DFT results

At the r2SCAN meta-GGA level, CaSe2 (space group I4/mcm) shows a m* of holes parallel to the (001) plane of 0.31 m_0 and an effective hole mass along the crystallographic c axis of 1.8 m_0.

According to r2SCAN + spin-orbit coupling, Cs3NaRe6(CN)6S8 (space group #53) has an energy separation of the spin-split valence bands of 0.00 meV, a valence-band spin-splitting coefficient α of 0.00 eV Å, a conduction-band spin splitting of 0.00 meV and a CB spin-splitting coefficient α of 0.00 eV Å.

At the r2SCAN+U level, CrPaF6 (space group #139) shows an electron DOS effective mass of 8.0 m_0, an effective DOS N_c (T = 300 K) of 5.7e+20 cm^-3, an energy difference from the first conduction band to the next with the same spin of 0.48 eV, an E_CBM(opposite spin) − E_CBM of 0.69 eV, a m_h* (DOS) of 32 m_0 and a valence band effective density of states N_v at room temperature of 4.5e+21 cm^-3.

According to r2SCAN meta-GGA, Ni6IrPd (space group #123) has a reflectivity at 450 nm of 67 %, a reflectivity at 550 nm of 71 %, a reflectivity at 633 nm of 71 % and a reflectivity at 650 nm of 70 %.

According to r2SCAN meta-GGA, Hf3RhO (space group #63) has a G of 85.5 GPa, an E-modulus of 222 GPa, a lateral contraction ratio ν of 0.30, a crystal density of 13.4 g/cm3, a hydrostatic bulk modulus of 181 GPa and a universal anisotropy index A^U of 0.21.

According to HSE06 hybrid DFT, La2CuAsS5 (space group #36) has a computed minimum direct band gap of 1.65 eV and a computed SOC-corrected band gap of 1.15 eV.

At the r2SCAN meta-GGA level, Sr3Cu2ZnSc3F18 (space group P-1) (no spin) shows a ΔE_f of -3.61 eV/atom.

At the r2SCAN+rVV10 level, Rb3LiTl4Cl8 (space group #12) shows a centroid of the occupied Cl 3p PDOS (E_VBM = 0) of -1.61 eV.

At the r2SCAN+rVV10 with HSE06 band edges level, R-3m NaErS2(0001) deposited on R-3m KErS2(0001) (remark: 4f levels left out) shows a ΔE_v (NaErS2 relative to KErS2) of -0.0237 eV and a ΔE_c (NaErS2 relative to KErS2) of -0.0845 eV.

According to r2SCAN meta-GGA, CaB2S4 (space group #60) (at 300 kelvin) has an a-axis lattice thermal conductivity of a single 100 nm grain of 0.77 W/mK.

According to r2SCAN meta-GGA, YScAg2Sn2 (space group #156) has an ω_p of 1.82 eV, an rms electron group velocity at E_F of 4.40 ×10⁵ m/s, a ρ_0λ product of 72.1 ×10⁻¹⁶ Ω m², a ħω_p,min of 1.29 eV, a largest intraband plasma frequency of 2.04 eV and a ρλ along the most favorable axis of 59.5 ×10⁻¹⁶ Ω m².

According to r2SCAN meta-GGA, Nb2WCN2 (space group #38) (shear strain of +4.5% between the [010] and [001] directions) has a lowest Γ-point phonon frequency excluding acoustic modes (imaginary reported as negative) of 157.9 1/cm.

According to r2SCAN+U, NiMnTi2O6 (space group #146) has an incompressibility of 188 GPa.

According to MACE-MPA-0 (machine-learned potential), In3GaPSb3 (space group #38) has a θ_D^el of 200.0 K.

According to r2SCAN + spin-orbit coupling, p-type transport in Rb3TiF7 (space group #127) (remark: The holes are so heavy that they may hop rather than move in bands, which the calculation assumes) has an absolute Seebeck coefficient S(T = 900 K) at doping level N = 1e+18 cm⁻³ of 873 μV K⁻¹, an absolute Seebeck coefficient S(T = 900 K) at doping level N = 1e+19 cm⁻³ of 675 μV K⁻¹, an absolute Seebeck coefficient S(T = 900 K) at doping level N = 1e+20 cm⁻³ of 476 μV K⁻¹ and an absolute Seebeck coefficient S(T = 900 K) at doping level N = 1e+21 cm⁻³ of 276 μV K⁻¹.

At the r2SCAN with HSE06 band edges level, Ti on Nb's site in B-Nb2O5 (space group C2/c) shows an E_c − ε(2+/3+) of 3.02 eV.

At the HSEsol level, Ca4Mn4Sn3Ge (space group I4mm) (on the lattice of Sr4Mn4Sn3Ge) shows a magnetic moment of 1.60 μB per atom.

At the r2SCAN+rVV10 and r2SCAN level, ordered Sn0.5Ge0.5S (space group #31) shows a conduction-band Fröhlich electron–phonon coupling constant of 0.514, a conduction-band polaron binding energy of 18 meV, a polaron-renormalized electron effective mass of 0.39 m_0, a Fröhlich coupling constant α for holes of 0.581, a binding energy of the hole polaron of 20 meV and a polaronic hole mass of 0.46 m_0.

According to r2SCAN meta-GGA, Mg3Pd4Zn2 (space group #164) has a ΔE_f of -0.59 eV/atom.

According to r2SCAN meta-GGA, La4RuSn3 (space group #25) has a d ln μ/d ln V of the magnetic moment μ of -0.08 and a hydrostatic bulk modulus of 56.3 GPa.

According to r2SCAN meta-GGA, KAu(IO3)4 (space group #5) (at 300 kelvin) has a force from third-order IFCs as % of that from second-order IFCs at classical thermal displacements of 16, a percentage contribution of four-phonon processes to the scattering of heat-carrying phonons of 19 and a coherences' conductivity κ_C as a percentage of total lattice thermal conductivity of 32.

According to DFT (PBEsol), SrLa2 (space group #139) has a ΔE_f of 0.08 eV/atom.

At the r2SCAN meta-GGA level, SrFe2Rh3 (space group #191) shows a zz component of the Rh electric-field-gradient tensor in its principal axis system of -4.27 ×10²¹ V/m² and an EFG asymmetry parameter η at the Rh site of 0.90.

At the DFT (PBEsol) level, Co3Pt4Cu (space group P4/mmm) shows a N(E) within ~0.2 eV of E_F of 0.961 states/eV per atom, a spin polarization around the Fermi energy of -56.33 %, an isotropic shear modulus μ (Hill approximation) of 111.5 GPa, an aggregate Young's modulus Y (VRH) of 290.2 GPa, an elastic stiffness c11 of 447.4 GPa and an elastic stiffness c12 of 115.5 GPa.

According to r2SCAN meta-GGA, Ti4VIn3 (space group #139) (+2% uniaxial deformation along [100]) has a cell parameter along the c axis of 13.32 Å, a crystal density of 6.775 g/cm3, an average nearest-neighbour interatomic distance of 2.804 Å, a minimum distance from Ti to its nearest neighbors of 2.784 Å, a longest Ti bond length in the first coordination shell of 3.286 Å and an average Poisson strain of -0.699 %.

According to r2SCAN meta-GGA, LiBa4Sb3O12 (space group #229) (remark: without LO-TO splitting) has a top zone-centre optical mode of 720 1/cm.

According to PET-MAD-S 1.6 (machine-learned potential), TiIn4N5 (space group #119) (remark: without LO-TO splitting) has a top zone-centre optical mode of 609 1/cm.

At the r2SCAN meta-GGA level, Y5PtIn4 (space group #123) shows a total spin mag. moment incl. SO coupling of 0.12 μB per formula unit.

At the r2SCAN meta-GGA level, BaCaV2O7 (space group #62) (at 300 kelvin) shows a force from third-order IFCs as % of that from second-order IFCs at classical thermal displacements of 15, a percentage contribution of four-phonon processes to the scattering of heat-carrying phonons of 25 and a coherences' conductivity κ_C as a percentage of total lattice thermal conductivity of 51.

At the r2SCAN+U level, Na2MnTiF8 (space group #65) shows a hull distance of 54 meV atom⁻¹ and a crystal density of 3.08 g/cm3.

At the r2SCAN meta-GGA level, Sc2AgIn3 (space group #25) shows a zz component of the Ag electric-field-gradient tensor in its principal axis system of 11.0 ×10²¹ V/m² and an EFG asymmetry parameter η at the Ag site of 0.18.

At the r2SCAN+rVV10 level, C13H14Br2 (space group P-1) shows an electron DOS effective mass of 9.9 m_0, an effective DOS N_c (T = 300 K) of 7.8e+20 cm^-3, a CB1–CB2 separation of 0.00 eV, a hole effective mass m_p* of 6.0 m_0, a m_h* (DOS) of 8.6 m_0 and a valence band effective density of states N_v at room temperature of 6.4e+20 cm^-3.